Calculated properties

Crystal, Symmetry, Case, Theory, Result
TiAl3-type Pd3In, -, 600 K, r2SCAN, frequency below which heat is carried in 100 nm grains (50%) 94 cm-1; frequency below which heat is carried in 100 nm grains (90%) 150 cm-1
ZnSnPAs, I212121, -, PET-MAD-S 1.6+D3(BJ) (machine-learned potential), elastic Debye temperature 307.0 K